Simulation summary

r²SCAN run on NbVW6 [P4/mmm] finished: interband ε2 at 0.5 eV = 29, interband ε2 at 0.75 eV = 31, interband ε2 at 1 eV = 33, interband ε2 at 1.25 eV = 33, interband ε2 at 1.5 eV = 30, interband ε2 at 2 eV = 23
r²SCAN run on Na2Ca3B5O8(SO4)2(OH)2Cl [C2/c] finished: sodium phonon band centre = 159 cm^-1, calcium phonon band centre = 200 cm^-1, hydrogen phonon band centre = 1675 cm^-1, boron phonon band centre = 889 cm^-1, sulfur phonon band centre = 689 cm^-1, chlorine phonon band centre = 154 cm^-1
r2SCAN+rVV10 run on Ti3PtP2 [Cmcm] finished: formation energy = -1.17 eV atom⁻¹
r2SCAN+U, from the elastic constants run on chromium antimonate (CrSbO4) [Cmmm] finished: longitudinal sound velocity vl (polycrystalline average) = 7.91 km/s, shear-wave speed in the polycrystal = 4.42 km/s, θD from the elastic constants Cij = 649 K
r²SCAN run on ScPd5Zn4 [P4/mmm] finished: width of the photon-energy range with hyperbolic dispersion = 0.00 eV, average imaginary part of the interband relative permittivity (800–2500 nm) = 31
r2SCAN+rVV10 with HSE06 band edges run on Cu2SiTe3 [Cc], H in an interstitial position (H(i)), in the growth that favours it most finished: formation energy ΔEf with the Fermi level at the center of the bandgap = 0.98 eV
r2SCAN+rVV10 with HSE06 band edges run on GaS monolayer on a Ni(110) electrode (remark: this method failed a lab check: a barrier's change between two contacts, against spectra) finished: Schottky barrier to the conduction band = 0.788 eV, Schottky barrier to the valence band = 2.487 eV
r2SCAN+rVV10 run on Y2GeI2 [R-3m] finished: average Bader volume per Y atom = 16.4 Å³, average Bader volume per Ge atom = 36.0 Å³, average Bader volume per I atom = 46.6 Å³